W2TiC3 (I4/mmm) by DFT-r2SCAN → density of states within about 0.2 eV of the Fermi energy 0.387 states/eV per atom
Ca3Hg2AsP3 (Cm) by LAK → density of states within about 0.2 eV of the Fermi energy 0.032 states/eV per atom
trigonal ordered Hf₀.₅Zr₁.₅PtN (P3m1, trigonal) by optB88-vdW → density of states within about 0.2 eV of the Fermi energy 0.753 states/eV per atom
tetragonal Ag1 Sb1 Sn1 (I4mm, tetragonal) by DFT-HSE06 (remark: doubtful: it relaxed to a cell whose proportions differ from the given one's by over 8%) → density of states within about 0.2 eV of the Fermi energy 0.323 states/eV per atom, average electron speed at the Fermi level 10.72 10⁵ m/s
tetragonal Al4 Pt2 Rh1 Ru1 (110) surface (P4mm, tetragonal), 10.9 Å film by DFT-r2SCAN → density of states within about 0.2 eV of the Fermi energy 0.315 states/eV per atom
hexagonal ordered Zr₂BTe₀.₅Se₀.₅ (P6̄m2, hexagonal), on the lattice of Zr4C2TeSe by N12 → density of states within about 0.2 eV of the Fermi energy 0.507 states/eV per atom
tetragonal Nb1 Pt3 (I4/mmm, tetragonal), +2.4% biaxial strain in the (001) plane, other dimensions held by DFT (LDA) (remark: doubtful: the average over energy may be far from the value at the Fermi level itself, and can even change the other way) → density of states within about 0.2 eV of the Fermi energy 0.534 states/eV per atom
tetragonal Mo5 Nb1 W4 (P4/mmm, tetragonal) by DFT-r2SCAN (remark: doubtful) → density of states within about 0.2 eV of the Fermi energy 0.579 states/eV per atom
tetragonal As2 Ba1 Cr1 Ni1 (I4̄m2, tetragonal), +2.4% biaxial strain in the (100) plane by r2SCAN+rVV10 (remark: doubtful) → density of states within about 0.2 eV of the Fermi energy 0.343 states/eV per atom, spin polarization around the Fermi energy 93.32 %, maximum local spin moment 2.895 μB, strain energy 10.23 meV per atom, mean in-plane stress σ_∥ (positive = tensile) 3.168 GPa
MgLaCu2, (10-10) film, about 8 Å thick, with Co for the outermost Cu by DFT-HSE06 → density of states within about 0.2 eV of the Fermi energy 0.462 states/eV per atom, spin polarization around the Fermi energy -2.74 %, maximum local spin moment 1.745 μB
CuMg3Zn2 (Amm2), on the lattice of AgMg3Zn2 by DFT-r2SCAN → density of states within about 0.2 eV of the Fermi energy 0.247 states/eV per atom
L12 titanium trialuminide (Pm3̄m, cubic) by DFT-PBEsol → density of states within about 0.2 eV of the Fermi energy 0.600 states/eV per atom, average electron speed at the Fermi level 5.050 10⁵ m/s, Voigt–Reuss–Hill shear modulus 74.72 GPa, isotropic Young's modulus in the Voigt–Reuss–Hill (VRH) scheme 183.4 GPa, C11 196.7 GPa, C12 69.83 GPa; vs observed: TiAl3 (tI8, I4/mmm): shear modulus = 93 GPa (polycrystal, average of single-crystal constants); TiAl3 (I4/mmm): Young's modulus = 220 GPa (nanoindentation)
rutile tantalum dioxide (P4₂/mnm, tetragonal), +2.25% uniaxial strain along [100], other dimensions held by v2-sregTM → density of states within about 0.2 eV of the Fermi energy 0.377 states/eV per atom
niggliite (PtSn), +0.8% biaxial strain in the (11-20) plane by revTPSS → density of states within about 0.2 eV of the Fermi energy 0.366 states/eV per atom, average electron speed at the Fermi level 9.800 10⁵ m/s, strain energy 1.257 meV per atom, mean in-plane stress σ_∥ (positive = tensile) 1.377 GPa
Nb1 W1, (010)-oriented film, about 11 Å thick ({100} on the underlying cubic axes) by DFT-r2SCAN → density of states within about 0.2 eV of the Fermi energy 0.898 states/eV per atom
cubic Nb1 Pt2 (Fd3̄m, cubic) by LDA (VWN)+SOC → density of states within about 0.2 eV of the Fermi energy 1.214 states/eV per atom